DFT results

formula; space group; functional; result
CsGe; I41/acd; r²SCAN; "cell volume (Z = 32) 2499 Å³; volume per atom 39.04 Å³"
MgYCu2; Fm-3m; GGA-PBEsol; "cell volume V (Z = 4) 282.3 Å³; volume per atom 17.64 Å³"
LiRhO2; R-3m; GGA-PBEsol; "cell volume (hexagonal axes, 12 atoms) 139.4 Å³; volume per atom 11.61 Å³"
SiO2; Imma; GGA-PBEsol; "cell volume 272.3 Å³; number of formula units Z 8"